Task: estimate the r2SCAN+rVV10 result for Ni2HfZrS6 in R3m.
Answer: formation enthalpy -1.23 eV/atom

Q: What does r²SCAN give for InBr3 in #166?
A: The formation enthalpy is -1.01 eV/atom.
In experiments on InBr3 (C2/m), the formation enthalpy is -97.2 kcal/mol, or -1.05 eV/atom (298 K).

Task: estimate the vdW-DF3-opt1 result for ZrTa5Nb4 in #123 (remark: doubtful: it includes the strain energy of another functional's geometry).
Answer: formation enthalpy 0.04 eV/atom

Q: What does HSE give for AsI3 in #148?
A: The formation enthalpy is -0.21 eV/atom.
When it is measured, the formation enthalpy is -13.6 kcal/mol (298 K).

Q: What does r2SCAN+rVV10 give for Rb2TiI4Cl2 in C2/m?
A: The formation enthalpy is -1.54 eV/atom.

Task: estimate the r²SCAN result for Tb2NiSi2 in #12.
Answer: formation enthalpy -0.85 eV/atom

Q: What does r2SCAN+rVV10 give for PdH6C4O4 in #11?
A: The formation enthalpy is -0.59 eV/atom.

Q: What does r2SCAN+rVV10 give for CaAs2O6 in P-31m?
A: The formation enthalpy is -2.00 eV/atom.

Q: What does TM give for Mo2NiPt in #25 (periodic 1/1 multilayer) (remark: doubtful: it includes the strain energy of another functional's geometry)?
A: The formation enthalpy is -0.15 eV/atom.

Task: estimate the SevenNet-l3i5 (machine-learned potential) result for Co3Ni5Sn4 in #156.
Answer: formation enthalpy -0.06 eV/atom

Task: estimate the MACE-MPA-0 (machine-learned potential) result for W5TiN6 in #187.
Answer: formation enthalpy -0.48 eV/atom

Q: What does r²SCAN give for KBaHg6 in #38?
A: The formation enthalpy is -0.37 eV/atom.